Simulation summary

| formula | space group | system | theory | remark | result |
|---|---|---|---|---|---|
| BaPdAu11 | C2/m | - | r2SCAN meta-GGA | - | plasma frequency 4.71 eV; RMS Fermi velocity 7.86 ×10⁵ m/s; ρ_0 × λ 18.4 ×10⁻¹⁶ Ω m²; plasma frequency along the direction where it is lowest 3.74 eV; largest principal plasma frequency 5.19 eV; ρ × λ (best axis) 15.9 ×10⁻¹⁶ Ω m² |
| ordered Fe₃Ge₀.₅Si₀.₅ | P4/mmm, #123 | - | r2SCAN meta-GGA | - | r2SCAN saturation magnetization μ_0M_s 1.79 T |
| SrCaAu₂P₂ | P3̄m1, #164 | - | r2SCAN meta-GGA | - | real permittivity ε′ at 633 nm 17; imaginary permittivity ε″ at 633 nm 12 |
| KBiW₂O₈ | I4̄, #82 | - | DFT (PBEsol) | - | frequency of the lowest Γ-point optical mode (negative values denote imaginary frequencies) 23.71 1/cm; relative permittivity ε_r (electronic contribution, averaged over directions) 4.754; long-wavelength index of refraction (isotropic average) 2.180; n_e − n_o -0.063 |
| aluminum(100)/rubidium sulfide (111) interface, coincidence cell 2 | - | - | r2SCAN+rVV10 | - | minimum interfacial distance 3.76 angstrom; potential step due to the interface dipole 1.38 eV |
| CuAlTeS | I2₁2₁2₁, #24 | - | r2SCAN meta-GGA | - | C11 95.8 GPa; C12 53.7 GPa; C13 55.0 GPa; C22 88.6 GPa; C23 54.8 GPa; C33 95.0 GPa |
| MgZnPdO₄ | Imma, #74 | - | r2SCAN shifted to the HSE06 gap | - | theoretical absorption threshold measured from the band-gap energy 0.56 eV; direct absorption onset at α = 10 μm⁻¹ 3.48 eV; α_direct at λ = 589 nm 0.00 per μm; ideal PCE at 0.5 μm absorber thickness (direct transitions only) 4.3 % |
| La₃AlTiS₇ | P6₃, #173 | neutral Al vacancy defect (Vac(Al)), Al-rich | r2SCAN meta-GGA | - | defect formation energy (no ionic relaxation) 5.13 eV; ΔM_net -3 Bohr magnetons |
| In3GaBi2 | Pmc21 | - | r2SCAN+rVV10 | - | V_zz(Ga) -0.80 ×10²¹ V/m²; Ga quadrupolar asymmetry parameter η_Q 0.88; Ga quadrupolar coupling constant C_Q (absolute value) 3.32 MHz; highest zero-field quadrupole resonance frequency of the Ga nuclei 1.86 MHz |
| Hf₂Ga | I4/mcm, #140 | - | DFT (PBEsol) | doubtful: two programs disagree under PBEsol | optical reflectivity at a wavelength of 589 nm 39.74 %; Im(ñ) at 589 nm 2.016; RI at 193 nm 2.262 |
| HgAsP | R3m, #160 | - | r2SCAN and r2SCAN+rVV10 | - | static relative permittivity 13.7 |
| Ni₂In₃ | P3̄m1, #164 | +2% biaxial strain in the (11-20) plane | r2SCAN+rVV10 | doubtful | E_strained − E_unstrained 8.150 meV per atom |